DFT results

* Tl(0001) on corundum-type Al2O3(0001): r2SCAN+rVV10 spacing 2.46 Å
* CuPd(110) on LaAlO3(10−10): r2SCAN+rVV10 spacing 1.30 Å
* Cu(001) on LaScO3(010) (orthorhombic perovskite structure): r2SCAN+rVV10 spacing 1.78 Å
* Mo(110) on YAlO3(001): r2SCAN+rVV10 spacing 1.61 Å
* CuAu(101) on HfSiO4(101) (zircon structure): r2SCAN+rVV10 spacing 2.30 Å
* monolayer MoTe2 in contact with TaN(100): r2SCAN+rVV10 spacing 2.88 Å, work function of the contact 3.08 eV, change of vacuum level on adding the sheet 1.06 eV
* Sb(0001) on Nb2O5(110): r2SCAN+rVV10 spacing 2.43 Å
* Ag(111) on MgWO4(−111): r2SCAN+rVV10 spacing 2.13 Å
* Sn(100) on rutile-type SiO2(110): r2SCAN+rVV10 spacing 2.27 Å
* Re(0001) on YF3(001) (β-YF3 structure): r2SCAN+rVV10 spacing 2.24 Å
* Ti(0001) on Li2O(111): r2SCAN+rVV10 spacing 2.51 Å
* Ag(001) on rutile-type TiO2(100): r2SCAN+rVV10 spacing 2.21 Å